{"formula": "Ca9Pt2O9", "sg": "I4/mmm, no. 139", "xc": "DFT-r2SCAN", "D_calc [g/cm^3]": 5.25, "energy above the lowest-energy combination of other phases [meV atom⁻¹]": 118, "cohesive energy Ec [eV/atom]": 5.56, "electronic DOS g(EF) [per eV per atom]": 0.10}
{"formula": "PbSnSeTe", "sg": "P21/m, no. 11", "xc": "DFT (LDA)", "cell volume per atom [Å³/atom]": 28.7}
{"formula": "PaBr3", "sg": "P-1, no. 2", "xc": "r2SCAN+rVV10", "effective mass of electrons in the layer plane [mₑ]": 2.9, "density of states effective mass for electrons [mₑ]": 1.6, "conduction-band effective DOS at 300 K [cm⁻³]": 4.9e+19, "energy separation to the next conduction band of the same spin [eV]": 0.14, "separation between the spin-up and spin-down conduction band minima [eV]": 0.58, "hole effective mass [mₑ]": 4.1}
{"formula": "Sc3HfZr2", "sg": "Pmmn, no. 59", "xc": "DFT-r2SCAN", "calculated E_gap [eV]": 0.00}
{"formula": "RhPd", "sg": "I41/amd", "xc": "PBEsol+DMFT", "maximum long-time d-shell magnetic moment in the paramagnetic phase [μ_B]": 0.250, "largest instantaneous d-electron local moment [μ_B]": 1.314, "quasiparticle mass enhancement factor m*/mb": 1.292}
{"formula": "strontium vanadate fluorapatite (Sr5V3O12F)", "case": "F vacancy", "xc": "DD-RSH-CAM", "donor level (+1/0) above Ev [eV]": 5.17}
{"formula": "Sr2NiO2Cl2", "sg": "I4/mmm, no. 139", "case": "ferromagnetic", "xc": "TASK", "electronic DOS in a window of about ±0.4 eV centered on the Fermi energy [states/eV per atom]": 0.297, "spin polarization near the Fermi level [%]": -67.40, "highest spin moment of any atom [μ_B]": 1.059}
{"formula": "Y2Mo4O15", "sg": "P21/c, no. 14", "case": "C-on-O substitution, Wyckoff 4e, x = 0.26, y = 0.64, z = 0.38", "xc": "r2SCAN with HSE06 band edges", "remark": "further charges may be stable", "transition level (+4/+2) above Ev [eV]": 2.23, "transition level (+4/+2) below Ec [eV]": 2.57, "double donor level (+2/+1) above Ev [eV]": 2.83, "double donor level (+2/+1) below Ec [eV]": 1.97, "donor level (+1/0) above Ev [eV]": 3.22, "donor level (+1/0) below Ec [eV]": 1.58}
{"formula": "NiVO3", "sg": "Cc, no. 9", "xc": "r2SCAN+U", "degree of spin polarisation of a current flowing in the best direction [%]": 0.00, "max. AM spin splitting [eV]": 0.00, "average altermagnetic spin splitting [eV]": 0.000, "altermagnetic (AM) stabilisation energy ΔE = min(E_non-AM) − min(EAM) [meV per magnetic atom]": -13.9}
{"formula": "Ca2Pt3ZnSi4", "sg": "P-4m2, no. 115", "xc": "DFT-r2SCAN", "calcium electric field gradient (Vzz) [×10²¹ V/m²]": 1.30, "asymmetry parameter of the electric field gradient at Ca": 0.44, "Ca NQCC (absolute value) [MHz]": 1.29, "highest Ca NQR frequency [MHz]": 0.270, "zinc electric field gradient (Vzz) [×10²¹ V/m²]": -1.51, "asymmetry parameter of the electric field gradient at Zn": 0.00}
{"formula": "C7H13N3O3", "sg": "P21", "xc": "r2SCAN+rVV10", "K/G": 2.18, "P-wave velocity VP [km/s]": 4.09, "speed of sound (transverse waves) [km/s]": 2.18, "mean sound speed [km/s]": 2.44, "Debye temp. [K]": 358, "minimum phonon thermal conductivity [W/mK]": 1.1}
{"formula": "C14H8CuF4O5", "sg": "P-1", "xc": "r2SCAN+rVV10", "mean Bader basin volume V_Bader of Cu [Å3]": 9.1, "mean Bader basin volume V_Bader of H [Å3]": 5.4, "mean Bader basin volume V_Bader of C [Å3]": 9.5, "mean Bader basin volume V_Bader of O [Å3]": 15.7, "mean Bader basin volume V_Bader of F [Å3]": 15.7}
{"formula": "TiV2O6", "sg": "C2/m, no. 12", "xc": "r2SCAN+U shifted to the HSE06 gap", "calculated onset energy in excess of the band gap Eg [eV]": 0.04, "direct absorption edge (α = 10 μm⁻¹) [eV]": 2.33, "α_dir(589 nm) [per μm]": 0.00, "theoretical maximum power conversion efficiency of a 0.5 μm thick solar cell from direct absorption [%]": 16.7}
{"formula": "MoRu3", "sg": "P63/mmc, no. 194", "xc": "DFT-r2SCAN", "αV/3 at 300 K [ppm/°C]": 6.9, "linear thermal expansivity α averaged over the range 300–1000 K [ppm/°C]": 7.3, "fully quasi-harmonic thermal expansion coefficient at 300 K [ppm/°C]": 7.2, "thermal expansivity due to electrons [ppm/°C]": 0.1, "average Gruneisen parameter at 300 K": 2.28, "isochoric temperature derivative of pressure at 300 K [MPa/K]": 6.5}
{"formula": "Ag2CdSiS3Te", "sg": "Cm", "xc": "DFT (LDA)", "remark": "doubtful: it includes the strain energy of another functional's geometry", "E_f [eV/atom]": -0.36}
{"formula": "Ba2PtAs3", "sg": "Fmmm, no. 69", "xc": "r2SCAN+rVV10", "DOS(EF) (with SOC) [per eV per atom]": 0.43}
{"formula": "MgNi2Sn2(100) surface", "sg": "Pmmn, no. 59", "case": "MgNi2Sn2-terminated, with MgNi2Sn2 beneath", "xc": "DFT-r2SCAN", "work function φ [eV]": 4.48}
{"formula": "yttrium polyphosphate (YP3O9)", "sg": "P21/m, no. 11", "xc": "DFT-r2SCAN", "bulk modulus [GPa]": 53.2}
{"formula": "V2MoCr", "sg": "Imm2, no. 44", "xc": "r2SCAN+SOC", "magnetocrystalline anisotropy constant [MJ/m³]": 0.077, "E_MAE [meV per magnetic atom]": 0.013}
{"formula": "Ba8AgZn2", "sg": "C2/m, no. 12", "xc": "DFT-r2SCAN", "distance between the nearest barium and zinc atoms [angstrom]": 3.33, "distance between the nearest barium and silver atoms [angstrom]": 3.55}
{"formula": "Na2CaSnCl6", "sg": "R3, no. 146", "xc": "DFT (LDA)", "E_f [eV/atom]": -1.90}
{"formula": "Ti2IrPdAl2", "sg": "P-6m2, no. 187", "xc": "DFT-r2SCAN", "reflectivity at 450 nm [%]": 55, "reflectivity at 550 nm [%]": 57, "reflectivity at 633 nm [%]": 58, "reflectivity at 650 nm [%]": 58}
{"formula": "Ca8As5S", "sg": "I-4, no. 82", "xc": "r2SCAN+rVV10", "elastic modulus c16 [GPa]": -4.0}
{"formula": "MgO", "sg": "Fm-3m", "case": "F on O's site next to N on O's site", "xc": "DFT-HSE06", "remark": "F_O–N_O(+4) may not be converged", "metastable transition level (+4/+3) above Ev [eV]": 0.22, "metastable transition level (+4/+3) below Ec [eV]": 6.32}